Simulation summary

1. ScLuO3 [P-6m2]: r²SCAN+D3(BJ) total (electronic + ionic) dielectric constant 11.5
2. BeCd3S3Se [P3m1], external pressure of 1 GPa: r²SCAN+D4 total (electronic + ionic) dielectric constant 9.7
3. CaPdO3 [P6322]: r²SCAN+D3(BJ) total (electronic + ionic) dielectric constant 10.1
4. Nb2Se9 [P-1]: r²SCAN and r²SCAN+rVV10 total (electronic + ionic) dielectric constant 12.7
5. MgSnO3 [R3c]: r2SCAN total (electronic + ionic) dielectric constant 10.6 [experimental value: MgSnO3 (phase not stated): static permittivity = 33 (ceramic, 293 K, at 1 MHz)]
6. MgCd2ZnSe4 [R3m]: PBEsol (remark: doubtful) total (electronic + ionic) dielectric constant 10.0
7. BaCaZnSe3 [Cmcm]: r²SCAN and r²SCAN+rVV10 total (electronic + ionic) dielectric constant 12.1
8. BaNbF7 [P2_1/m]: r2SCAN total (electronic + ionic) dielectric constant 8.8